Task: estimate the DFT (r2SCAN) result for LaRh3C (lanthanum rhodium carbide) in Pm-3m, no. 221.
Answer: plasma frequency 2.99 eV, rms Fermi velocity 5.46 ×10⁵ m/s and resistivity times mean free path 34.0 ×10⁻¹⁶ Ω m²

Q: What does DFT (r2SCAN) give for Sc3Sn4 intermetallic in Cmcm, no. 63?
A: The interband ε2 (0.5 eV) is 42, the interband ε2 (0.75 eV) is 37, the interband ε2 (1 eV) is 40, the interband ε2 (1.25 eV) is 35, the interband ε2 (1.5 eV) is 27 and the interband ε2 (2 eV) is 19.

Q: What does DFT (r2SCAN) give for Cr2CoRh9 intermetallic in P4/mmm, no. 123?
A: The electrons per atom (filled shells, Cr 3d) is 4.8, the band centre from the Fermi level (filled shells, Cr 3d) is -2.33 eV, the electrons per atom (filled shells, Co 3d) is 7.6, the band centre from the Fermi level (filled shells, Co 3d) is -2.93 eV, the electrons per atom (filled shells, Rh 4d) is 8.2 and the band centre from the Fermi level (filled shells, Rh 4d) is -3.07 eV.

Q: What does DFT (r2SCAN) give for Zr10GaSb6 in P-31m?
A: The interband ε2 (3 eV) is 13 and the interband ε2 (5 eV) is 11.

Q: What does DFT (r2SCAN) give for Sr3MgH8 (strontium magnesium hydride) in P6_3mc, no. 186?
A: The mean Bader charge (Sr) is 1.47 e, the mean Bader charge (Mg) is 1.69 e and the mean Bader charge (H) is -0.76 e.

Q: What does hybrid DFT (HSE06) give for F2SSr2 in P-3m1, no. 164?
A: The computed band gap is 4.62 eV.

Task: estimate the GFN1-xTB (tight binding) result for CGe2Si5 in I-42m, no. 121 (+1.5% [110]/[001] shear strain).
Answer: lowest optical phonon at the zone centre (negative if imaginary) 134.9 cm⁻¹

Q: What does DFT (r2SCAN) give for ordered Cd0.2Zn0.8Se0.8S0.2 in Imm2, no. 44?
A: The lattice thermal conductivity in its best direction at 300 K by the Boltzmann equation in r2SCAN is 11.05 W/(m K) and the rise in the lattice thermal conductivity in r2SCAN at 300 K with one isotope of each element is 3.2 %.

Q: What does DFT (r2SCAN) give for La2VN3 (lanthanum vanadium nitride) in Immm, no. 71?
A: The resistivity times mean free path along worst axis is 207 ×10⁻¹⁶ Ω m².

Task: estimate the DFT (r2SCAN) result for ScHfCu2 in Fm-3m.
Answer: reflectance (450 nm) 33 %, reflectance (550 nm) 43 %, reflectance (633 nm) 44 % and reflectance (650 nm) 47 %

Task: estimate the r2SCAN+rVV10 result for C8H10Cd2N4O10S in P-1, no. 2.
Answer: bulk over shear modulus 2.26, longitudinal sound speed 3.64 km/s, transverse sound speed 1.92 km/s, mean sound speed 2.14 km/s, Debye temperature 292 K and minimum lattice thermal conductivity 0.87 W/(m K)

Q: What does r2SCAN+U give for CuO (copper oxide) in C2/c, no. 15 (gap: own, wavelength: 589, thickness: 30)?
A: The computed height of the onset of absorption above the band gap is 0.34 eV, the computed Kane energy of the transition across the least direct gap is 0.00 eV, the refractive index at 589 nm is 3.90 and the birefringence at 589 nm is 1.753.
When CuO (tenorite, C2/c) is measured, the refractive index is 2.63 (at 589 nm, single value given for biaxial crystal) and the size of the birefringence is 0.54 (single crystal).

Task: estimate the DFT (r2SCAN) result for LaCrAl11 intermetallic in C2/m, no. 12.
Answer: bulk modulus 84 GPa

Task: estimate the hybrid DFT (HSE06) result for Fr2KScI6 (francium potassium scandium iodide) in Fm-3m, no. 225.
Answer: computed band gap 3.53 eV

Q: What does r2SCAN+rVV10 give for Rb3Bi2UTe6 in C2/m?
A: The mean electron effective mass is 0.60 m_e.

Q: What does DFT (r2SCAN) give for Zr6Fe7 intermetallic in R-3m, no. 166?
A: The nearest neighbours (Fe–Fe) is 2.52 Å, the nearest neighbours (Zr–Zr) is 2.81 Å and the nearest neighbours (Zr–Fe) is 2.86 Å.